α-Cs₃Sb₂Cl₉ [P3̄m1] by r²SCAN → conventional cell volume 473.9 Å³, number of formula units Z 1